DFT results

When the (0 1 0) face of M-type TaLuO₄ is calculated with DFT-r2SCAN, the adsorption energy of H2O on a metal or metalloid ion is -1.01 eV, the adsorption energy of NH3 on a metal or metalloid ion is -0.97 eV and the adsorption energy of H2O on a metal or metalloid ion less that of NH3 is -0.04 eV.